DFT results

r2SCAN with independent particles and HSE06's gap predicts that CaGe4O12Y2 in Cmme has a Vd of 50.1, a polarization-dependent absorption edge shift of 0.19 eV, an IPA optical dielectric constant of 3.12, a photovoltaic efficiency limit for an absorber thickness of 500 nm of 0.0 % and an α at λ = 589 nm of 0.00 per μm.